{"compound": "FeNi9Ga2", "space_group": "P4/mmm", "method": "r2SCAN meta-GGA", "modulus of rigidity [GPa]": 98.9, "Young's modulus of elasticity [GPa]": 256, "Poisson's ratio": 0.29, "theoretical density [g/cm3]": 9.10, "modulus of hydrostatic compression [GPa]": 205, "universal anisotropy index A^U": 0.94}
{"compound": "Cl6 Cs2 Th1", "space_group": "P-3m1", "method": "r2SCAN+rVV10", "modulus of rigidity [GPa]": 9.2, "Young's modulus of elasticity [GPa]": 23.4, "Poisson's ratio": 0.28, "theoretical density [g/cm3]": 4.01, "modulus of hydrostatic compression [GPa]": 17.6, "universal anisotropy index A^U": 0.00}